1. hexagonal AgInPd3Sr (P-6m2, hexagonal): DFT (r2SCAN) formation energy from the elements -0.53 eV per atom
2. hexagonal IrRhTi (P63/mmc, hexagonal): DFT (r2SCAN) formation energy from the elements -0.78 eV per atom
3. monoclinic ICl (iodine(I) chloride) (P21/c, monoclinic), after r2SCAN+rVV10 structural relaxation: RPA formation energy from the elements -0.16 eV per atom [experimental value: formation enthalpy = -8 kcal/mol (298 K)]
4. tetragonal Ba6In2KO6 (I4/mmm, tetragonal): DFT (PBEsol) formation energy from the elements -2.05 eV per atom
5. C7H6Cl2O3S (P-1): r²SCAN+rVV10 formation energy from the elements -0.34 eV per atom
6. monoclinic Ge2N2Sr3 (P21/m, monoclinic): r²SCAN+rVV10 formation energy from the elements -0.85 eV per atom
7. orthorhombic MgPb2S4Sn (Pmm2, orthorhombic): DFT (PBEsol) formation energy from the elements -0.72 eV per atom
8. orthorhombic CdHgS4Zn2 (Ama2, orthorhombic): hybrid DFT (HSE06) formation energy from the elements -0.69 eV per atom